First-principles data

Q: What does derived from diffusion Monte Carlo on cohesion (with LDA's fixed nodes, against r²SCAN+rVV10) give for BaMg2Sb2 (P-3m1)?
A: The reduction in cohesive energy by diffusion Monte Carlo is 0.25 eV per atom.

Q: What does derived from diffusion Monte Carlo on cohesion (with LDA's fixed nodes, against r²SCAN+rVV10) give for SeO2 (Ama2)?
A: The reduction in cohesive energy by diffusion Monte Carlo is 0.23 eV per atom.